Simulation summary

## Cl$_{3}$P$_{3}$Sb$_{2}$V$_{2}$ in Pmm2
GGA-PBE results
remark: another spin order may be lower
net magnetic moment: 3.95 μB/formula unit

## In$_{2}$Ni in P4/mmm
r²SCAN results
magnetic moment: 0.00 μB/formula unit

## rhombohedral Ti₂CaBaO₆ in R3, No. 146
r²SCAN results
magnetic moment per formula unit: 0.00 μB

## In$_{8}$Rb$_{3}$ in I4/mmm
r2SCAN+rVV10 results
magnetic moment per formula unit: 0.00 μB

## Cu$_{2}$Ni$_{5}$Sn in I4/mmm
r²SCAN results
net magnetic moment: 0.55 μB per formula unit

## BeCoRh$_{2}$ in P4/mmm
r²SCAN results
total spin moment: 3.4 μB/formula unit

## AlGdZn$_{2}$ in R-3m
PBE+U results
magnetic moment per formula unit: 0.00 μB

## AmNpO$_{8}$P$_{2}$ in P-1
r²SCAN results
net moment: 10.00 μB/formula unit

## RbTe$_{3}$Y$_{2}$ in P6$_{3}$/mmc
r2SCAN+rVV10 results
remark: the magnetic order is undecided
net moment: 0.34 μB/formula unit

## KNdGeS4 in P21
r2SCAN+rVV10 results
remark: 4f moments left out
total spin moment: 0.00 μB/formula unit

## AlNi$_{5}$Pb$_{2}$ in I4/mmm
r²SCAN results
remark: the magnetic order is undecided
total spin moment: 0.00 μB per formula unit

## Heusler Ni2MnSb in Fm-3m
r²SCAN results
magnetic moment: 4.33 μB/formula unit

## BMo$_{3}$Si$_{5}$ in Cmcm
r²SCAN results
total magnetic moment: 0.00 μB/formula unit

## HfCo2Cu in P3m1
PW91 results
remark: another spin order may be lower
total magnetic moment: 3.32 μB/formula unit

## orthorhombic copper(II) telluride
r2SCAN+D4 results
net moment per formula unit: 0.00 μB

## YBaCuFeO5 in P4mm
rSCAN results
remark: other calculations of this phase find no net moment
net magnetic moment: 4.88 μB per formula unit

## Ce$_{2}$LuO$_{6}$Y in P3m1
GGA-PBE results
remark: another spin order may be lower
net moment: 2.0 μB/formula unit

## F$_{16}$Li$_{4}$O$_{7}$Re$_{4}$Se in Pm
r2SCAN+rVV10 results
magnetic moment: 0.00 μB per formula unit

## L12 AlFe$_{3}$ in Pm-3m
GGA-PBEsol results
total magnetic moment: 6.71 μB per formula unit

## BiMo2O7F in P-1
r2SCAN+rVV10 results
total magnetic moment: 0.00 μB/formula unit

## NbNi4Sb in F-43m
GGA-PBE results
magnetic moment: 0.00 μB/formula unit

## Na$_{2}$S$_{4}$SiSr in I-42m
r²SCAN results
total magnetic moment per formula unit: 0.00 μB

## Cr4CH3 in Pm-3m
OFR2 results
total magnetic moment: 0.14 μB per formula unit

## ZnTaN2 in P21/m
r²SCAN results
net moment: 0.00 μB per formula unit